Calculated properties

- Ge3 N8 Si3 (Cc): SevenNet-0 (machine-learned potential) cell volume 653.0 Å³, number of formula units Z 4, volume per atom 11.66 Å³
- Zr3Se (P6322): GGA-PBE cell volume 188.5 Å³, number of formula units Z 2